Simulation summary

Within r²SCAN+U, Gd5V2O12 in C2 is found to have a vibrational free energy F_vib at T = 50 K of 62 meV per atom, a vibrational free energy F_vib at T = 100 K of 60 meV per atom, a vibrational free energy F_vib at T = 200 K of 51 meV per atom, a vibrational free energy F_vib at T = 298 K of 33 meV per atom, a vibrational free energy F_vib at T = 600 K of -57 meV per atom and a vibrational free energy F_vib at T = 1000 K of -232 meV per atom.